First-principles data

formula & symmetry & functional & result \\
\hline
Cd$_{2}$HgS$_{2}$Se & P3m1, No. 156 & DFT (PBEsol) & unit cell volume (Z = 1) 157.0 Å³ \\
Mg5STe4 & R3m & DFT (LDA) & cell volume V (hexagonal axes) 919.2 Å³; number of formula units Z 3; volume per atom 30.64 Å³ \\